Simulation summary

Compound; Space group; Functional; Remark; B/G; Longitudinal speed of sound [km s⁻¹]; S-wave velocity V_S [km s⁻¹]; Debye-averaged speed of sound [km s⁻¹]; Debye temperature θ_D [K]; Glass limit of κ_lat [W/m-K]
Ca2Au4InGe3; P-4m2; r2SCAN; metallic, and in good metals electrons carry most of the heat; 3.61; 3.44; 1.55; 1.74; 188; 0.47